Computed values

Within DFT-r2SCAN, BaIn2O4 in Fd-3m (at 4.5 GPa) is found to have a unit cell dimension a of 9.544 Å, a density of 6.584 g/cc, a ⟨d_NN⟩ of 2.232 Å, a minimum first-shell distance around O of 2.201 Å, a d_max from O to its first coordination shell of 2.421 Å and a ΔV/V of -3.374 %.
Within DFT-r2SCAN, NaAg2Be2F7 in R32, #155 is found to have an electric field gradient (EFG) V_zz at sodium nuclei of -0.84 ×10²¹ V/m², a Na-site field-gradient asymmetry parameter of 0.00, a magnitude of the Na quadrupole coupling constant of 2.12 MHz, a Na NQR frequency ν_NQR (highest line) of 1.06 MHz, an electric field gradient (EFG) V_zz at silver nuclei of -5.62 ×10²¹ V/m² and an Ag-site field-gradient asymmetry parameter of 0.00.